Calculated properties

tetragonal In3AuCa (I4mm, tetragonal) | r²SCAN | electric field gradient V_zz at Ca: 1.95 ×10²¹ V/m² | η_Q(Ca): 0.00 | Ca quadrupolar coupling constant C_Q (absolute value): 1.92 MHz | maximum calcium nuclear quadrupole resonance (NQR) frequency: 0.412 MHz
orthorhombic Ir4Ti3HfY2 (C222, orthorhombic), -0.8% uniaxial strain parallel to [100] | GGA-PBEsol | wavenumber of the lowest-lying optical phonon at the Brillouin zone centre (negative if imaginary): 68.95 1/cm